DFT results

With DFT (r2SCAN), we obtain for amorphous Fe59Co23B12Al6 (remark: a learned potential made the glass) a vibrational entropy at 300 K of 3.20 k_B per atom and a zero-point energy of 44.5 meV/atom.

With r²SCAN+rVV10, we obtain for non-crystalline H-C-N-Si (23 at.% C, 18 at.% N and 17 at.% Si, balance H, density 2.080 g/cm³) (remark: a learned potential made the glass) a vibrational entropy at 300 K of 0.963 k_B per atom and a zero-point energy of 198 meV/atom.

Calculations on amorphous La63Nb37 oxide with r²SCAN+rVV10 (remark: a learned potential made the glass) yield a vibrational entropy at 300 K of 2.81 k_B per atom and a zero-point energy of 59.4 meV/atom.

Calculations on a-W₀.₅₈Ir₀.₂₅Fe₀.₁₇ with DFT (r2SCAN) (remark: a learned potential made the glass; some cells are partly ordered) yield a vibrational entropy at 300 K of 4.49 k_B per atom and a zero-point energy of 26.9 meV/atom.

Calculations on non-crystalline Hf₀.₇Ta₀.₃O₂.₁₅ with r²SCAN+rVV10 (remark: a learned potential made the glass) yield a vibrational entropy at 300 K of 2.45 k_B per atom and a zero-point energy of 68.8 meV/atom.

Calculations on non-crystalline Sn₀.₃₈Ga₀.₃₂In₀.₃O₁.₆₉ with r²SCAN+rVV10 (remark: a learned potential made the glass) yield a vibrational entropy at 300 K of 2.43 k_B per atom and a zero-point energy of 67.2 meV/atom.

With r²SCAN+rVV10, we obtain for non-crystalline Al₀.₄₅Si₀.₂₈Sr₀.₂₇O₁.₅₀₅ (remark: a learned potential made the glass) a vibrational entropy at 300 K of 2.07 k_B per atom and a zero-point energy of 86.0 meV/atom.

Calculations on a-Cu₀.₅₈₆Zr₀.₄₁₄ with DFT (r2SCAN) (remark: a learned potential made the glass) yield a vibrational entropy at 300 K of 4.37 k_B per atom and a zero-point energy of 27.6 meV/atom.

Calculations on non-crystalline Si–N (46.5 at.% Si and 53.5 at.% N, density 2.68 g/cm³) with r²SCAN+rVV10 (remark: a learned potential made the glass) yield a vibrational entropy at 300 K of 1.31 k_B per atom and a zero-point energy of 103 meV/atom.

With r²SCAN+rVV10, we obtain for non-crystalline Si₀.₇₉B₀.₂₁O₁.₈₉₅ (remark: a learned potential made the glass; the cells have voids) a vibrational entropy at 300 K of 1.66 k_B per atom and a zero-point energy of 110 meV/atom.

With DFT (r2SCAN), we obtain for a-W–Ir–Au (50 at.% W, 40 at.% Ir and 10 at.% Au) (remark: a learned potential made the glass; some cells are partly ordered) a vibrational entropy at 300 K of 4.77 k_B per atom and a zero-point energy of 24.1 meV/atom.

With r²SCAN+rVV10, we obtain for amorphous Si66Zr19La15 oxynitride with 31% N (remark: a learned potential made the glass) a vibrational entropy at 300 K of 1.85 k_B per atom and a zero-point energy of 92.3 meV/atom.

With r²SCAN+rVV10, we obtain for non-crystalline Zr₀.₇₅Ba₀.₂₅O₁.₇₅ (remark: a learned potential made the glass) a vibrational entropy at 300 K of 2.61 k_B per atom and a zero-point energy of 62.2 meV/atom.

With r²SCAN+rVV10, we obtain for non-crystalline Ge₀.₃Sb₀.₁₆Te₀.₄₈Se₀.₀₆ (remark: a learned potential made the glass) a vibrational entropy at 300 K of 5.64 k_B per atom and a zero-point energy of 19.9 meV/atom.

With r²SCAN+rVV10, we obtain for amorphous B58N29C8H5 at 2.771 g/cm³ (remark: a learned potential made the glass) a vibrational entropy at 300 K of 0.687 k_B per atom and a zero-point energy of 149 meV/atom.

With r²SCAN+rVV10, we obtain for non-crystalline Ge₀.₃₅Te₀.₂₉Se₀.₃₆ (remark: a learned potential made the glass) a vibrational entropy at 300 K of 5.14 k_B per atom and a zero-point energy of 24.9 meV/atom.

With r²SCAN+rVV10, we obtain for amorphous C78H22 at 2.332 g/cm³ (remark: a learned potential made the glass) a vibrational entropy at 300 K of 0.547 k_B per atom and a zero-point energy of 201 meV/atom.

With DFT (r2SCAN), we obtain for a-W₀.₅₈Co₀.₂₇Ta₀.₁₅ (remark: a learned potential made the glass) a vibrational entropy at 300 K of 4.40 k_B per atom and a zero-point energy of 27.8 meV/atom.

Calculations on non-crystalline Zr₀.₃₈La₀.₂₉Hf₀.₁₉Nb₀.₁₄O₁.₉₂₅ with r²SCAN+rVV10 (remark: a learned potential made the glass) yield a vibrational entropy at 300 K of 2.51 k_B per atom and a zero-point energy of 64.2 meV/atom.

With r²SCAN+rVV10, we obtain for amorphous Ti48Ta25Nb7Te20 oxide (remark: a learned potential made the glass) a vibrational entropy at 300 K of 2.35 k_B per atom and a zero-point energy of 71.3 meV/atom.

Calculations on amorphous Si52Y37Al11 oxide with r²SCAN+rVV10 (remark: a learned potential made the glass) yield a vibrational entropy at 300 K of 2.00 k_B per atom and a zero-point energy of 87.8 meV/atom.

With r²SCAN+rVV10, we obtain for non-crystalline Ge₀.₄Se₀.₂₈S₀.₃₂ (remark: a learned potential made the glass) a vibrational entropy at 300 K of 4.26 k_B per atom and a zero-point energy of 33.8 meV/atom.

With r²SCAN+rVV10, we obtain for non-crystalline Hf₀.₅₉La₀.₂₂Ti₀.₁₉O₁.₈₉ (remark: a learned potential made the glass) a vibrational entropy at 300 K of 2.51 k_B per atom and a zero-point energy of 65.7 meV/atom.

With r²SCAN+rVV10, we obtain for non-crystalline Si₀.₇₅Y₀.₂₅O₁.₈₇₅ (remark: a learned potential made the glass) a vibrational entropy at 300 K of 1.91 k_B per atom and a zero-point energy of 94.6 meV/atom.

Calculations on amorphous Fe70B24W6 with DFT (r2SCAN) (remark: a learned potential made the glass) yield a vibrational entropy at 300 K of 2.90 k_B per atom and a zero-point energy of 51.2 meV/atom.

Calculations on amorphous Zr63Ti27Al10 with DFT (r2SCAN) (remark: a learned potential made the glass) yield a vibrational entropy at 300 K of 4.32 k_B per atom and a zero-point energy of 29.0 meV/atom.

With DFT (r2SCAN), we obtain for a-Co₀.₆₅Fe₀.₂₃Zr₀.₀₆B₀.₀₆ (remark: a learned potential made the glass) a vibrational entropy at 300 K of 3.48 k_B per atom and a zero-point energy of 39.2 meV/atom.

Calculations on amorphous As23In7S70 with r²SCAN+rVV10 (remark: a learned potential made the glass) yield a vibrational entropy at 300 K of 4.09 k_B per atom and a zero-point energy of 38.1 meV/atom.

Calculations on amorphous Ge30As25Se45 with r²SCAN+rVV10 (remark: a learned potential made the glass) yield a vibrational entropy at 300 K of 4.68 k_B per atom and a zero-point energy of 28.2 meV/atom.

Calculations on amorphous Sb25Te38Se37 with r²SCAN+rVV10 (remark: a learned potential made the glass) yield a vibrational entropy at 300 K of 5.79 k_B per atom and a zero-point energy of 19.2 meV/atom.

With r²SCAN+rVV10, we obtain for non-crystalline Si₀.₇₄Y₀.₁₅Ge₀.₁₁O₁.₉₂₅ (remark: a learned potential made the glass) a vibrational entropy at 300 K of 1.90 k_B per atom and a zero-point energy of 95.9 meV/atom.

Calculations on a-Co₀.₈₆Zr₀.₀₇B₀.₀₇ with DFT (r2SCAN) (remark: a learned potential made the glass) yield a vibrational entropy at 300 K of 3.46 k_B per atom and a zero-point energy of 39.6 meV/atom.